{"formula": "BaAuSe3", "sg": "P21/m", "xc": "HSE06 + SOC", "Seebeck coefficient S (undoped, DOS scattering, 300 K) [uV/K]": -1, "Seebeck coefficient S (undoped, DOS scattering, 600 K) [uV/K]": -2, "Seebeck coefficient S (undoped, DOS scattering, 900 K) [uV/K]": -2}
{"formula": "ZnAl2Te4", "sg": "I-4", "xc": "r2SCAN + SOC", "Seebeck coefficient S (undoped, DOS scattering, 900 K) [uV/K]": -623}
{"formula": "1T-HfS2", "sg": "P-3m1", "xc": "r2SCAN + SOC", "remark": "The undoped crystal's own electrons and holes change the coefficient by 10 μV/K or more up to 10¹⁸ per cm³ at 900 K, and the second set's often at heavier doping and lower temperature too. Those values hang on the gap, and on giving electrons and holes the same relaxation time. r2SCAN usually makes a gap too narrow. HSE06 gives these bands a gap of 1.84 eV", "Seebeck coefficient S (undoped, DOS scattering, 600 K) [uV/K]": 171, "Seebeck coefficient S (undoped, DOS scattering, 900 K) [uV/K]": 152}
{"formula": "Cu2SiSe3", "sg": "Cc", "xc": "r2SCAN + SOC", "remark": "The undoped crystal's own electrons and holes change the coefficient by 10 μV/K or more up to 10¹⁸ per cm³ at 600 K and up to 10¹⁹ at 900 K, and the second set's often at heavier doping and lower temperature too. Those values, of which some even have their sign reversed, hang on the gap, and on giving electrons and holes the same relaxation time. r2SCAN usually makes a gap too narrow. HSE06 gives these bands a gap of 1.37 eV", "Seebeck coefficient S (undoped, DOS scattering, 600 K) [uV/K]": -534, "Seebeck coefficient S (undoped, DOS scattering, 900 K) [uV/K]": -344}
{"formula": "WMo₂Te₆", "sg": "P3m1", "xc": "HSE06 + SOC", "Seebeck coefficient S (undoped, DOS scattering, 600 K) [uV/K]": 671, "Seebeck coefficient S (undoped, DOS scattering, 900 K) [uV/K]": 451}
{"formula": "Cd₃TeO₆", "sg": "R3̄", "xc": "r2SCAN + SOC", "remark": "The undoped crystal's own electrons and holes change the coefficient by 10 μV/K or more up to 10¹⁸ per cm³ at 900 K, and the second set's often at heavier doping and lower temperature too. Those values hang on the gap, and on giving electrons and holes the same relaxation time. r2SCAN usually makes a gap too narrow. HSE06 gives these bands a gap of 2.44 eV", "Seebeck coefficient S (undoped, DOS scattering, 900 K) [uV/K]": -698}
{"formula": "Mo₃Te₂S₄", "sg": "P3m1", "xc": "r2SCAN + SOC", "remark": "The undoped crystal's own electrons and holes change the coefficient by 10 μV/K or more up to 10²⁰ per cm³ at 300 K, up to 10²¹ at 600 K and up to 10²¹ at 900 K, and the second set's often at heavier doping and lower temperature too. Those values, of which some even have their sign reversed, hang on the overlap, and on giving electrons and holes the same relaxation time. r2SCAN can close a real gap. HSE06 gives these bands no gap", "Seebeck coefficient S (undoped, DOS scattering, 300 K) [uV/K]": -14, "Seebeck coefficient S (undoped, DOS scattering, 600 K) [uV/K]": -21, "Seebeck coefficient S (undoped, DOS scattering, 900 K) [uV/K]": -28}
{"formula": "Si₂Te", "sg": "Cmcm", "xc": "r2SCAN + SOC", "remark": "The undoped crystal's own electrons and holes change the coefficient by 10 μV/K or more up to 10²⁰ per cm³ at 300 K, up to 10²⁰ at 600 K and up to 10²⁰ at 900 K, and the second set's often at heavier doping and lower temperature too. Those values, of which some even have their sign reversed, hang on the overlap, and on giving electrons and holes the same relaxation time. r2SCAN can close a real gap. HSE06 gives these bands a gap of 0.05 eV", "Seebeck coefficient S (undoped, DOS scattering, 300 K) [uV/K]": 0, "Seebeck coefficient S (undoped, DOS scattering, 600 K) [uV/K]": 16, "Seebeck coefficient S (undoped, DOS scattering, 900 K) [uV/K]": 20}
{"formula": "LaInGeS₄", "sg": "P2₁", "xc": "r2SCAN + SOC", "Seebeck coefficient S (undoped, DOS scattering, 900 K) [uV/K]": 259}
{"formula": "SrBiS₂F", "sg": "P4/nmm", "xc": "HSE06 + SOC", "Seebeck coefficient S (undoped, DOS scattering, 600 K) [uV/K]": -296, "Seebeck coefficient S (undoped, DOS scattering, 900 K) [uV/K]": -221}
{"formula": "ordered CuAlTe₁.₅S₀.₅", "sg": "C2", "xc": "r2SCAN + SOC", "Seebeck coefficient S (undoped, DOS scattering, 900 K) [uV/K]": -696}
{"formula": "Sb₂TeSe₂", "sg": "R3̄m", "xc": "HSE06 + SOC", "Seebeck coefficient S (undoped, DOS scattering, 300 K) [uV/K]": -478, "Seebeck coefficient S (undoped, DOS scattering, 600 K) [uV/K]": -302, "Seebeck coefficient S (undoped, DOS scattering, 900 K) [uV/K]": -206}
{"formula": "CuGaSeS", "sg": "I2₁2₁2₁", "xc": "HSE06 + SOC", "Seebeck coefficient S (undoped, DOS scattering, 900 K) [uV/K]": -957}
{"formula": "Sn₅Se₇", "sg": "C2/m", "xc": "r2SCAN + SOC", "remark": "The undoped crystal's own electrons and holes change the coefficient by 10 μV/K or more up to 10²⁰ per cm³ at 300 K, up to 10²¹ at 600 K and up to 10²¹ at 900 K, and the second set's often at heavier doping and lower temperature too. Those values, of which some even have their sign reversed, hang on the overlap, and on giving electrons and holes the same relaxation time. r2SCAN can close a real gap. HSE06 gives these bands no gap", "Seebeck coefficient S (undoped, DOS scattering, 300 K) [uV/K]": 23, "Seebeck coefficient S (undoped, DOS scattering, 600 K) [uV/K]": 34, "Seebeck coefficient S (undoped, DOS scattering, 900 K) [uV/K]": 42}
{"formula": "ordered In₂Se₀.₅S₂.₅", "sg": "Pmmn", "xc": "r2SCAN + SOC", "remark": "The undoped crystal's own electrons and holes change the coefficient by 10 μV/K or more up to 10¹⁹ per cm³ at 900 K, and the second set's often at heavier doping and lower temperature too. Those values hang on the gap, and on giving electrons and holes the same relaxation time. r2SCAN usually makes a gap too narrow. HSE06 gives these bands a gap of 1.27 eV", "Seebeck coefficient S (undoped, DOS scattering, 600 K) [uV/K]": -656, "Seebeck coefficient S (undoped, DOS scattering, 900 K) [uV/K]": -420}
{"formula": "AgScSeS", "sg": "R3m", "xc": "r2SCAN + SOC", "Seebeck coefficient S (undoped, DOS scattering, 900 K) [uV/K]": 575}
{"formula": "Ba₅As₂O₂", "sg": "Ima2", "xc": "r2SCAN + SOC", "Seebeck coefficient S (undoped, DOS scattering, 900 K) [uV/K]": -743}
{"formula": "CuAlTeSe", "sg": "I2₁2₁2₁", "xc": "HSE06 + SOC", "Seebeck coefficient S (undoped, DOS scattering, 900 K) [uV/K]": -939}
{"formula": "kesterite-type Cu₂MgSnSe₄", "xc": "r2SCAN + SOC", "remark": "The undoped crystal's own electrons and holes change the coefficient by 10 μV/K or more up to 10¹⁸ per cm³ at 300 K, up to 10¹⁹ at 600 K and up to 10²⁰ at 900 K, and the second set's often at heavier doping and lower temperature too. Those values, of which some even have their sign reversed, hang on the gap, and on giving electrons and holes the same relaxation time. r2SCAN usually makes a gap too narrow. HSE06 gives these bands a gap of 0.93 eV", "Seebeck coefficient S (undoped, DOS scattering, 300 K) [uV/K]": -353, "Seebeck coefficient S (undoped, DOS scattering, 600 K) [uV/K]": -159, "Seebeck coefficient S (undoped, DOS scattering, 900 K) [uV/K]": -103}
{"formula": "YbZn₂Sb₂", "sg": "P3̄m1", "xc": "r2SCAN + SOC", "remark": "The undoped crystal's own electrons and holes change the coefficient by 10 μV/K or more up to 10²¹ per cm³ at 300 K, up to 10²¹ at 600 K and up to 10²¹ at 900 K, and the second set's often at heavier doping and lower temperature too. Those values, of which some even have their sign reversed, hang on the overlap, and on giving electrons and holes the same relaxation time. r2SCAN can close a real gap", "Seebeck coefficient S (undoped, DOS scattering, 300 K) [uV/K]": -99, "Seebeck coefficient S (undoped, DOS scattering, 600 K) [uV/K]": -77, "Seebeck coefficient S (undoped, DOS scattering, 900 K) [uV/K]": -60}
{"formula": "HgSnS", "sg": "P3m1", "xc": "HSE06 + SOC", "Seebeck coefficient S (undoped, DOS scattering, 300 K) [uV/K]": -587, "Seebeck coefficient S (undoped, DOS scattering, 600 K) [uV/K]": -275, "Seebeck coefficient S (undoped, DOS scattering, 900 K) [uV/K]": -167}
{"formula": "Zn2SiTe4", "sg": "I-42m", "xc": "r2SCAN + SOC", "Seebeck coefficient S (undoped, DOS scattering, 900 K) [uV/K]": -418}
{"formula": "Tl₂Hg₂PdCl₈", "sg": "C2/m", "xc": "r2SCAN + SOC", "remark": "The holes are so heavy that they may hop rather than move in bands, which the calculation assumes", "Seebeck coefficient S (undoped, DOS scattering, 900 K) [uV/K]": -973}
{"formula": "TmP", "sg": "Fm-3m", "xc": "HSE", "Seebeck coefficient S (undoped, DOS scattering, 300 K) [uV/K]": -7, "Seebeck coefficient S (undoped, DOS scattering, 600 K) [uV/K]": -11, "Seebeck coefficient S (undoped, DOS scattering, 900 K) [uV/K]": -15}
{"formula": "ordered GeTe₀.₈S₀.₂", "sg": "Imm2", "xc": "r2SCAN + SOC", "remark": "The undoped crystal's own electrons and holes change the coefficient by 10 μV/K or more up to 10¹⁹ per cm³ at 600 K and up to 10¹⁹ at 900 K, and the second set's often at heavier doping and lower temperature too. Those values hang on the gap, and on giving electrons and holes the same relaxation time. r2SCAN usually makes a gap too narrow. HSE06 gives these bands a gap of 0.47 eV", "Seebeck coefficient S (undoped, DOS scattering, 300 K) [uV/K]": 450, "Seebeck coefficient S (undoped, DOS scattering, 600 K) [uV/K]": 234, "Seebeck coefficient S (undoped, DOS scattering, 900 K) [uV/K]": 158}
{"formula": "Ba2PdHfO6", "sg": "Fm-3m", "xc": "r2SCAN + SOC", "remark": "The undoped crystal's own electrons and holes change the coefficient by 10 μV/K or more up to 10¹⁸ per cm³ at 900 K, and the second set's often at heavier doping and lower temperature too. Those values hang on the gap, and on giving electrons and holes the same relaxation time. r2SCAN usually makes a gap too narrow. HSE06 gives these bands a gap of 2.85 eV", "Seebeck coefficient S (undoped, DOS scattering, 900 K) [uV/K]": -834}